When MnB (space group Pm-3m) is calculated with PBE, the total magnetic moment is 0.99 μB/formula unit. When CrCl₂F (space group No. 71) is calculated with r2SCAN+rVV10, the magnetic moment per formula unit is 0.00 μB. We ran r2SCAN+rVV10 on Co₃O₂F₄ (space group No. 14) and found that its magnetic moment is 0.00 μB per formula unit. We ran r²SCAN on Co₃RhSi₂ (space group No. 166) (remark: the magnetic order is undecided) and found that its total spin moment is 3.29 μB per formula unit. We ran PBEsol on LiCr2InF8 (space group I422) (remark: another spin order may be lower) and found that its magnetic moment is 8.00 μB per formula unit. We ran r²SCAN on CsFe₂As₂ (space group No. 139) and found that its net moment per formula unit is 0.00 μB. We ran PBEsol+SOC on Co5Si (space group Cmmm) and found that its total magnetic moment per formula unit is 5.57 μB. We ran r²SCAN on HfTiAs (space group No. 62) and found that its total magnetic moment is 0.00 μB per formula unit. When Na2MnI2Br2 (space group Cmmm) is calculated with r2SCAN+U, the magnetic moment is 0.00 μB/formula unit. We ran r2SCAN+rVV10 on LiIn5O8 (space group F-43m) and found that its magnetic moment is 0.00 μB per formula unit. When CoPt₂Te₄ (space group No. 227) is calculated with r2SCAN+rVV10, the total magnetic moment is 0.00 μB/formula unit. When Hf₃Nb₂Si₃ (space group No. 193) is calculated with r²SCAN, the net magnetic moment is 0.00 μB per formula unit. When Fe₂PtAu₃Ir₂ (space group No. 47) is calculated with v2-sregTM (remark: another spin order may be lower), the net moment is 8.54 μB/formula unit. We ran SCAN on monoclinic CrCl₃ and found that its total spin moment per formula unit is 3.0 μB. When AlVO₄ (space group No. 12) is calculated with r²SCAN, the net moment is 0.00 μB per formula unit. When K3Pb2Cl8 (space group P-1) is calculated with r2SCAN+rVV10 (remark: the magnetic order is undecided), the net magnetic moment is 0.00 μB per formula unit.